According to r²SCAN, GaAgSi2P4 [No. 82] has a net magnetic moment of 0.00 μB per formula unit.